rhombohedral CoMnO2 (R-3m, no. 166) by r²SCAN -> magnetization M 0.00 μB per atom